DFT results

hcp platinum
functional: MEAM (force field)
cell volume V: 30.10 Å³
number of atoms in the cell: 2

CdHgSnGeAs₄ [I4̄, tetragonal]
functional: PET-MAD-S 1.6 (machine-learned potential)
cell volume V (16 atoms): 430.0 Å³
volume per atom: 26.87 Å³

Sc₃InO₄Cl₂Br₂ [Fmm2, orthorhombic]
functional: LDA
cell volume V: 893.8 Å³
number of atoms in the cell: 48
volume per atom: 18.62 Å³

KNpV₂O₈ [C2/m, monoclinic]
functional: r²SCAN
cell volume V (24 atoms): 422.6 Å³
volume per atom: 17.61 Å³

Sr₄MgCdP₂As₂ [Pm, monoclinic]
functional: LDA
cell volume V: 265.9 Å³
number of formula units Z: 1

BaScZn₂Ge₂ [P3̄m1, trigonal]
functional: AM05
cell volume V (6 atoms): 128.6 Å³

BaLa2VO5 [Immm]
functional: r²SCAN+U
cell volume V (Z = 2): 281.9 Å³
volume per atom: 15.66 Å³

Al5P2Sb3 [I-4m2]
functional: PET-MAD-S 1.6 (machine-learned potential)
cell volume V: 512.6 Å³
number of formula units Z: 2

Ge₅Te₇ [C2/m, monoclinic]
functional: r²SCAN
cell volume V: 676.3 Å³
number of formula units Z: 2

HgSnCl₂ [P3̄m1, trigonal]
functional: r²SCAN+rVV10
cell volume V: 339.0 Å³
number of formula units Z: 2

DyCoIn₅ [P4/mmm, tetragonal]
functional: r²SCAN
cell volume V: 153.1 Å³
number of atoms in the cell: 7

CaAgSi₃ [I4mm, tetragonal]
functional: PBEsol
cell volume V: 183.6 Å³
number of atoms in the cell: 10
volume per atom: 18.36 Å³

PdIrGe [P4/nmm, tetragonal]
functional: SCAN
cell volume V: 92.02 Å³
number of atoms in the cell: 6

Ba₄Hf₂ZrTiS₁₂ [I4mm, tetragonal]
functional: PBEsol
cell volume V: 949.5 Å³
number of formula units Z: 2

CoCu₃ [C2/m, monoclinic]
functional: HSE06
remark: doubtful
cell volume V: 95.19 Å³
number of formula units Z: 2

Ta₂N₂Se [P3̄m1, trigonal]
functional: r²SCAN+rVV10
cell volume V: 68.95 Å³
number of formula units Z: 1

Ru₂NiAg [R3̄m, rhombohedral]
functional: PET-OMat-S (machine-learned potential)
cell volume V (hexagonal axes): 168.2 Å³
number of atoms in the cell: 12

Gd₃O₄ [Pnma, orthorhombic]
functional: r²SCAN
cell volume V: 394.5 Å³
number of atoms in the cell: 28

Zr₅SiBi₃ [P6₃/mcm, hexagonal]
functional: r²SCAN+rVV10
cell volume V: 393.8 Å³
number of atoms in the cell: 18

Mg₄ZnGa [I422, tetragonal]
functional: PBEsol
cell volume V (Z = 2): 237.4 Å³

Cu₂InGaSe₂Te₂ [C2, monoclinic]
functional: PBEsol
cell volume V: 406.4 Å³
number of formula units Z: 2
volume per atom: 25.40 Å³

CuY₂S₃ [P3̄m1, trigonal]
functional: SevenNet-l3i5 (machine-learned potential)
cell volume V: 118.7 Å³
number of formula units Z: 1

FeCoPBr [Pmm2]
functional: r²SCAN+rVV10
cell volume V (Z = 1): 68.82 Å³

B20 ruthenium monosilicide
functional: MACE-MPA-0 (machine-learned potential)
cell volume V (8 atoms): 105.3 Å³

In(TeO₄)(OH) [P1̄, triclinic]
functional: r²SCAN
cell volume V (Z = 2): 235.5 Å³

B₂CN₂ [R3m, rhombohedral]
functional: r²SCAN
cell volume V (hexagonal axes): 175.8 Å³
number of formula units Z: 6

SnGeSi₂O₈ [C2, monoclinic]
functional: MACE-MPA-0 (machine-learned potential)
cell volume V: 402.2 Å³
number of formula units Z: 2

Ta₅Mn [Cmmm, orthorhombic]
functional: PBEsol
cell volume V (Z = 2): 197.4 Å³

LiHg₂TlSe₄ [I4̄2m, tetragonal]
functional: PBEsol
cell volume V: 446.3 Å³
number of formula units Z: 2

Cd₃Zn₂TeSe₄ [C2, monoclinic]
functional: r²SCAN+rVV10
cell volume V (20 atoms): 538.8 Å³

SnPb₃STeSe₂ [Pmm2, orthorhombic]
functional: SOGGA11
cell volume V (Z = 1): 227.7 Å³

Pt₂Pd₂Fe₅ [C2/m, monoclinic]
functional: EAM (force field)
cell volume V: 229.4 Å³
number of formula units Z: 2